Simulation summary

formula; space group; method; site moments without 4f moments (B) [μB]
hexagonal PrCo4B; #191; r2SCAN meta-GGA; -0.08